Simulation summary

| crystal | space group | functional | result |
|---|---|---|---|
| Na2Sr2(O2)3 | I2_13 | r²SCAN | volume of the conventional unit cell 534.0 Å³; number of atoms in the cell 40; volume per atom 13.35 Å³ |
| KLuTe2 | P-3m1 | HSE | cell volume V (4 atoms) 140.4 Å³; volume per atom 35.10 Å³ |
| gadolinium triiodide (GdI3) | R-3 | r2SCAN+rVV10 | unit cell volume (hexagonal axes, Z = 6) 1031 Å³ |
| TaWMo2 | F-43m | GGA-PBE | volume of the conventional unit cell 263.2 Å³; number of formula units Z 4 |
| CoCuSn6 | R-3 | PET-OMat-S (machine-learned potential) | unit cell volume (hexagonal axes) 565.7 Å³; number of formula units Z 3; volume per atom 23.57 Å³ |
| Ba2WMoO8 | I-4 | PET-OMat-S (machine-learned potential) | cell volume 421.4 Å³; number of formula units Z 2; volume per atom 17.56 Å³ |
| KNaCoO3 | Cc | r2SCAN+rVV10 | unit cell volume 377.5 Å³; number of formula units Z 4 |
| Na5FeO4 | Pbca | r2SCAN+U | conventional cell volume 1098 Å³; number of atoms in the cell 80; volume per atom 13.73 Å³ |
| barium magnesium tetrafluoride (BaMgF4) | Cmc2_1 | r²SCAN | conventional cell volume 346.1 Å³; number of atoms in the cell 24 |
| Ti2WRh | P4/mmm | r²SCAN | cell volume 61.05 Å³; number of atoms in the cell 4; volume per atom 15.26 Å³ |
| RbKCl | R3m | r2SCAN+rVV10 | cell volume V (hexagonal axes, 9 atoms) 429.1 Å³ |
| Mg4PtCu | I422 | DFT-LDA | cell volume V 206.4 Å³; number of formula units Z 2 |
| BaTiSi3O9 | P-6c2 | r²SCAN | unit cell volume 375.5 Å³; number of atoms in the cell 28; volume per atom 13.41 Å³ |
| Cd2SnPbP3Sb | P1 | GGA-PBEsol | cell volume V 221.5 Å³; number of formula units Z 1 |
| TiVN2 | P4/mmm | r²SCAN | unit cell volume (4 atoms) 36.37 Å³; volume per atom 9.092 Å³ |
| B4P2AsSb | Amm2 | SCAN+rVV10 | unit cell volume 217.0 Å³; number of atoms in the cell 16 |
| In2TeSe4 | I4/m | r2SCAN+rVV10 | volume of the unit cell (Z = 2) 398.7 Å³; volume per atom 28.48 Å³ |
| TlBa2F7 | R-3 | r²SCAN | unit cell volume (hexagonal axes, 180 atoms) 3044 Å³ |
| BaSr3Si8 | R32 | PET-OMAD-S (machine-learned potential) | unit-cell volume (hexagonal axes) 838.4 Å³; number of formula units Z 3 |
| CeC3O6H3 | R3m | GGA-PBEsol | volume of the unit cell (hexagonal axes) 397.8 Å³; number of formula units Z 3 |
| Pa4AmO10 | R-3m | r²SCAN | unit-cell volume (hexagonal axes, Z = 3) 611.5 Å³; volume per atom 13.59 Å³ |
| InGaO3 | C2/m | MACE-MPA-0 (machine-learned potential) | unit cell volume 239.8 Å³; number of atoms in the cell 20; volume per atom 11.99 Å³ |
| FeNi3BeSi3 | R3 | GGA-PBE | cell volume (hexagonal axes) 257.0 Å³; number of formula units Z 3 |
| AuInS4 | C2/m | r²SCAN | unit cell volume 257.0 Å³; number of atoms in the cell 12 |
| NiFe2F6 | P1 | r2SCAN+U | cell volume V 114.8 Å³; number of formula units Z 1 |
| barium diselenide (BaSe2) | C2/c | GGA-PBEsol | unit cell volume 380.9 Å³; number of formula units Z 4 |
| YAgS2 | C2 | r²SCAN | volume of the conventional unit cell 177.5 Å³; number of formula units Z 2; volume per atom 22.19 Å³ |
| Mg2PbS3 | P-3m1 | PET-OMat-S (machine-learned potential) | unit cell volume 124.7 Å³; number of atoms in the cell 6 |
| La2Hf2O7 | Cmc21 | r²SCAN | cell volume V (Z = 4) 640.2 Å³; volume per atom 14.55 Å³ |
| corundum-type dirhodium trioxide | - | GGA-PBE | unit cell volume (hexagonal axes) 325.5 Å³; number of formula units Z 6; volume per atom 10.85 Å³ |
| Li2Ag3PuO6 | C2/m | r2SCAN+U | cell volume (Z = 2) 308.2 Å³ |
| La2NiS | Cmcm | GGA-PBEsol | cell volume 380.1 Å³; number of formula units Z 4 |